## NaLaGeO4 [No. 129]
DFT (PBEsol) results
unit cell volume (14 atoms): 176.7 Å³
volume per atom: 12.62 Å³

## GaPb2BiO6 [No. 225]
DFT (PBE) results
cell volume: 555.4 Å³
number of formula units Z: 4